Calculated properties

Mn$_2$OCl$_2$ (I4/mmm); r2SCAN+U; unit cell volume: 197.9 Å³; number of atoms in the cell: 10
Pb$_2$SiS$_4$ (lead thiosilicate) (P2$_1$/m); DFT (PBEsol); unit cell volume (Z = 2): 330.6 Å³; volume per atom: 23.62 Å³
CuHf (Pm-3m); DFT (r2SCAN); unit cell volume: 33.16 Å³; number of formula units Z: 1
Rb2AuAgSe2 (C2/m); DFT (r2SCAN); unit cell volume (Z = 2): 433.8 Å³; volume per atom: 36.15 Å³
Li$_3$CuCl$_4$ (I-42m); DFT (r2SCAN); unit cell volume (16 atoms): 320.7 Å³; volume per atom: 20.05 Å³
CsCl-type ScAg; optB86b-vdW; unit cell volume: 39.30 Å³; number of atoms in the cell: 2
Cu$_2$InAlSe$_3$S (P1); hybrid DFT (HSE06); unit cell volume: 180.0 Å³; number of formula units Z: 1
Pd4GeSi3 (Pm); MACE-MPA-0 (machine-learned potential); unit cell volume: 120.8 Å³; number of atoms in the cell: 8; volume per atom: 15.10 Å³
Ge$_2$BiSb$_3$Se$_8$ (C222); MACE-MPA-0 (machine-learned potential); unit cell volume: 757.6 Å³; number of formula units Z: 2; volume per atom: 27.06 Å³
TaVSe3 (C2/m); r2SCAN+rVV10; unit cell volume (20 atoms): 432.0 Å³; volume per atom: 21.60 Å³
BN (boron nitride) (P6$_3$/mmc); DFT (PBE); unit cell volume: 46.80 Å³; number of formula units Z: 2
ZnO (zinc(II) oxide) (F-43m); HISS; unit cell volume (Z = 4): 93.54 Å³